Simulation summary

[MACE-MPA-0+D3(BJ) (machine-learned potential)] anatase-type tin dioxide: unit cell volume = 166.2 Å³, number of formula units Z = 4
[PBE+D2] CdMg2S4Zn (space group P4mm, no. 99): unit cell volume = 142.0 Å³, number of atoms in the cell = 8
[LDA] HgMg3Se4 (space group P-43m, no. 215): unit cell volume (8 atoms) = 207.3 Å³
[r2SCAN] BeSnPAs (space group I212121): unit cell volume (Z = 4) = 336.5 Å³
[LDA] perovskite-type RbNbO3 (space group Amm2): unit cell volume (Z = 2) = 129.2 Å³, volume per atom = 12.92 Å³
[r2SCAN] HKO3Ti (space group Pmma, no. 51): volume of the unit cell = 127.7 Å³, number of formula units Z = 2, volume per atom = 10.64 Å³
[r2SCAN] Fe11Ir4Mn (space group Pm-3m, no. 221): unit-cell volume (16 atoms) = 205.7 Å³, volume per atom = 12.86 Å³
[r2SCAN] MoTc2V6 (space group C2/m, no. 12): conventional cell volume (Z = 2) = 244.4 Å³
[r2SCAN] B4NaSb2Sc3 (space group P-3m1, no. 164): unit-cell volume = 152.7 Å³, number of formula units Z = 1
[r2SCAN] Be12Nb (space group I4/mmm, no. 139): conventional cell volume = 225.2 Å³, number of atoms in the cell = 26
[PET-OMat-S (machine-learned potential)] CsRbSnI6 (space group F-43m): conventional cell volume = 1718 Å³, number of atoms in the cell = 36
[HSE06] ClLuMoO4 (space group P-1, no. 2): cell volume V = 236.9 Å³, number of formula units Z = 2
[PET-OMat-S (machine-learned potential)] Pd5In3 (space group Pbam): unit cell volume (Z = 2) = 275.8 Å³, volume per atom = 17.24 Å³
[PBEsol] Hf3TaWC5 (space group Imm2): unit-cell volume = 230.0 Å³, number of formula units Z = 2, volume per atom = 11.50 Å³
[r2SCAN-L] GaHf6InN (space group P3m1, no. 156): conventional cell volume (Z = 1) = 169.9 Å³
[r2SCAN] HgGa4As4S (space group R3m): unit-cell volume (hexagonal axes, Z = 3) = 698.7 Å³
[MACE-MPA-0 (machine-learned potential)] Cu3Sn (space group Pmmn): unit cell volume = 115.4 Å³, number of formula units Z = 2
[r2SCAN] CsK3 (space group Fm-3m): volume of the conventional unit cell = 1379 Å³, number of atoms in the cell = 16
[r2SCAN] monoclinic erbium oxyhydroxide: unit-cell volume (Z = 2) = 84.72 Å³
[r2SCAN+U] BaMg30NiO32 (space group P4/mmm): unit cell volume (Z = 1) = 622.7 Å³
[r2SCAN] Si2TaTi2 (space group P4/mbm, no. 127): volume of the conventional unit cell = 152.0 Å³, number of formula units Z = 2
[PET-OMat-S+D3(BJ) (machine-learned potential)] GeO6Si2 (space group C222, no. 21): unit cell volume = 264.4 Å³, number of atoms in the cell = 18, volume per atom = 14.69 Å³
[HSE06] MgO6SiTe (space group P312, no. 149): cell volume (9 atoms) = 92.25 Å³
[PBEsol] Ba2O8Ru3 (space group C2/m, no. 12): cell volume (26 atoms) = 376.1 Å³, volume per atom = 14.47 Å³
[PET-OMat-S (machine-learned potential)] HfN2OZr (space group I4mm, no. 107): cell volume = 176.5 Å³, number of atoms in the cell = 10, volume per atom = 17.65 Å³
[rigid-ion Morse (force field)] Ge3O8Sn (space group C2/m, no. 12): conventional cell volume (24 atoms) = 240.0 Å³
[PET-MAD-S 1.6 (machine-learned potential)] Ag2MgSe4Sn (space group I-4, no. 82): volume of the conventional unit cell = 438.3 Å³, number of atoms in the cell = 16, volume per atom = 27.39 Å³
[r2SCAN] Au2S4Sr (space group I4_1/a, no. 88): cell volume V = 636.2 Å³, number of formula units Z = 4
[r2SCAN+rVV10] Ba3Mg2Sb4 (space group C2/m): volume of the unit cell (Z = 2) = 632.0 Å³
[PBEsol] FeNbScSi2 (space group C2/m, no. 12): cell volume V (Z = 4) = 297.7 Å³
[r2SCAN] AuNa2Zn (space group C2/m, no. 12): cell volume = 360.6 Å³, number of formula units Z = 4
[r2SCAN] Au6SiSr2Zn (space group R-3m, no. 166): volume of the conventional unit cell (hexagonal axes, Z = 3) = 681.0 Å³